Calculated properties

crystal & symmetry & system & theory & remark & result \\
\hline
YLuLa6O2 (yttrium lutetium lanthanum oxide) & Pmma, No. 51 & (2,2) superlattice & SevenNet-l3i5 (machine-learned potential) & - & volume 28 Å3/atom \\
Ca4P2Te & I-42d, No. 122 & - & r2SCAN+rVV10 & - & density of states effective mass for electrons 5.3 m_e; conduction-band effective DOS at room temperature 3e+20 cm^-3; gap to the next-higher conduction band 0.00 eV; valence-band hole effective mass 0.59 m_e; density of states effective mass of holes 0.97 m_e; VB effective density of states at room temperature 2.4e+19 cm^-3 \\
Mo2Co3Ag & P-6m2 & on the lattice of Mo2Co3Ni & PBEsol+DMFT & - & highest long-lived on-site d-electron moment in the paramagnetic (PM) phase 0.366 μB; largest instantaneous d-electron local moment 1.750 μB; quasiparticle mass enhancement factor m*/mb 1.593 \\
Sr2Ge & Fm-3m & - & r²SCAN & - & band-gap shift per unit pressure -43.1 meV/GPa; computed derivative of the band gap with respect to ln V 1.30 eV; computed logarithmic volume derivative of the minimum direct bandgap 1.30 eV; bulk modulus under hydrostatic loading 30.1 GPa \\
Si41C39 & P-4, No. 81 & temperature: 900, bands: hse06, carriers: holes, doping: 19 & strained cells' stresses (r2SCAN) & - & longitudinal modulus used as AMSET input 481 GPa \\
Na2TlCO7P & P21/m, No. 11 & - & r²SCAN & - & energy above hull (E_hull) 17 meV per atom; cohesive energy Ec 4.78 eV atom⁻¹; crystallographic density Dx 4.11 g/cc; ΔEf with SOC -1.844 eV atom⁻¹ \\
non-crystalline Hf-Zr-O-N (cation ratio Hf:Zr = 53:47, N/(N+O) = 0.25) & - & - & r2SCAN with HSE06's shift & a learned potential made the glass & computed Tauc optical gap 3.590 eV; refractive index (633 nm) 2.361 \\
trirutile cobalt(II) antimonate & - & (110) face & r²SCAN & - & E_vac − E_VBM 6.0 eV \\